First-principles data

1. Mg3Cu2Hg2P4 in P-3m1: DFT (PBEsol) E_form -0.23 eV per atom